Simulation summary

formula  space group  functional  remark  result
CdZn4Se5  R3m  r2SCAN  -  high-frequency dielectric constant ε_∞ 6.50; ε_0 − ε_∞ 3.25; refractive index 2.55; optical anisotropy Δn 0.015; optical reflectivity at photon energies below E_g 0.190; electronic dipole polarizability 36.9 Å³ per formula unit
Sr₂MgH₆  #164  r2SCAN  has imaginary modes  high-frequency dielectric constant ε_∞ 4.26; refractive index 2.07; optical anisotropy Δn 0.017; optical reflectivity at photon energies below E_g 0.121; electronic dipole polarizability 13.5 Å³ per formula unit; ω_LO,max 1255 cm⁻¹
Ba₂RuO₅  #107  HSE06  -  high-frequency dielectric constant ε_∞ 3.62; refractive index 1.90; optical anisotropy Δn 0.082; optical reflectivity at photon energies below E_g 0.097; electronic dipole polarizability 15.5 Å³ per formula unit
Ba4Mn3O7(BO3)  Amm2  r²SCAN+U and HSE06  -  high-frequency dielectric constant ε_∞ 4.40; ε_0 − ε_∞ 13.2; refractive index 2.10; optical anisotropy Δn 0.068; optical reflectivity at photon energies below E_g 0.125; electronic dipole polarizability 32.0 Å³ per formula unit
lithium niobate-type zinc metagermanate  -  HSE06  -  high-frequency dielectric constant ε_∞ 4.05; refractive index 2.01; optical anisotropy Δn 0.025; optical reflectivity at photon energies below E_g 0.113; electronic dipole polarizability 5.71 Å³ per formula unit
CdC₄N₂H₄Cl₂  #12  HSE06  -  high-frequency dielectric constant ε_∞ 3.03; refractive index 1.74; optical anisotropy Δn 0.166; optical reflectivity at photon energies below E_g 0.073; electronic dipole polarizability 15.8 Å³ per formula unit
thallium gallium ditelluride  #140  HSE06  -  high-frequency dielectric constant ε_∞ 11.2; refractive index 3.35; optical anisotropy Δn 0.149; optical reflectivity at photon energies below E_g 0.292; electronic dipole polarizability 22.6 Å³ per formula unit
normal spinel magnesium thioindate  -  HSE06  -  high-frequency dielectric constant ε_∞ 5.49; refractive index 2.34; optical anisotropy Δn 0.000; optical reflectivity at photon energies below E_g 0.161; electronic dipole polarizability 22.5 Å³ per formula unit